First-principles data

CrB-type ScSi (Cmcm, orthorhombic) by r2SCAN+rVV10 → elongation of the Wulff polyhedron 1.11, equilibrium morphology flatness 1.03, largest {hkl} Wulff area fraction 59 %, weighted surface energy of the Wulff shape 1.499 J m-2, formation energy ΔEf for a 5 nm crystallite -0.666 eV/atom, ECS sphericity 0.90
Sc5SeS5 (C2/m) by r2SCAN+rVV10 → elongation of the Wulff polyhedron 1.02, equilibrium morphology flatness 1.11, largest {hkl} Wulff area fraction 36 %, weighted surface energy of the Wulff shape 0.75 J m-2, formation energy ΔEf for a 5 nm crystallite -2.022 eV/atom, ECS sphericity 0.81
ZnSnP2 (P-4m2) by r2SCAN+rVV10 → elongation of the Wulff polyhedron 1, equilibrium morphology flatness 1.12, largest {hkl} Wulff area fraction 28 %, weighted surface energy of the Wulff shape 0.99 J m-2, formation energy ΔEf for a 5 nm crystallite -0.089 eV/atom, ECS sphericity 0.97
InPb3Zr5 (P63/mcm, hexagonal) by DFT-r2SCAN → elongation of the Wulff polyhedron 1.03, equilibrium morphology flatness 1, largest {hkl} Wulff area fraction 44 %, weighted surface energy of the Wulff shape 1.295 J m-2, formation energy ΔEf for a 5 nm crystallite -0.176 eV/atom, ECS sphericity 0.94
Ni2O(PO4) (I41/amd) by DFT-r2SCAN → elongation of the Wulff polyhedron 1, equilibrium morphology flatness 1.31, weighted surface energy of the Wulff shape 1.20 J m-2, formation energy ΔEf for a 5 nm crystallite -1.610 eV/atom, contribution of {001} to the surface area of the equilibrium crystal shape (ECS) 16.3 %
CLu2Y (R-3m, rhombohedral) by r2SCAN+D4 → elongation of the Wulff polyhedron 1, equilibrium morphology flatness 1.16, weighted surface energy of the Wulff shape 1.19 J m-2, formation energy ΔEf for a 5 nm crystallite -0.125 eV/atom
NbSeTe (R3m, rhombohedral) by DFT-r2SCAN → elongation of the Wulff polyhedron 1, largest {hkl} Wulff area fraction 76 %
Ga4GeSb2Te (I-42m, tetragonal) by r2SCAN+rVV10 → elongation of the Wulff polyhedron 1.05, equilibrium morphology flatness 1, largest {hkl} Wulff area fraction 47 %, weighted surface energy of the Wulff shape 0.73 J m-2, formation energy ΔEf for a 5 nm crystallite -0.052 eV/atom, ECS sphericity 0.94
Hf2HgN (Cmcm, orthorhombic) by DFT-r2SCAN → elongation of the Wulff polyhedron 1.05, equilibrium morphology flatness 1.432, largest {hkl} Wulff area fraction 32 %, weighted surface energy of the Wulff shape 1.48 J m-2, formation energy ΔEf for a 5 nm crystallite -0.844 eV/atom, ECS sphericity 0.90
AgBaLi3 (P21/m, monoclinic) by r2SCAN+rVV10 → elongation of the Wulff polyhedron 1.11, equilibrium morphology flatness 1.14, largest {hkl} Wulff area fraction 27 %, weighted surface energy of the Wulff shape 0.46 J m-2, formation energy ΔEf for a 5 nm crystallite 0.054 eV/atom, ECS sphericity 0.93
HfO5Sc2 (Cmcm, orthorhombic) by DFT-r2SCAN → elongation of the Wulff polyhedron 1.16, equilibrium morphology flatness 1.04, largest {hkl} Wulff area fraction 44 %, weighted surface energy of the Wulff shape 1.13 J m-2, formation energy ΔEf for a 5 nm crystallite -3.692 eV/atom, ECS sphericity 0.875